AlAs (aluminum arsenide), -0.8% biaxial strain in the (110) plane | HSE06@PBE | calculated band gap 1.99 eV [observed: unstrained AlAs (F-43m): band gap = 2.16 eV (approximate)]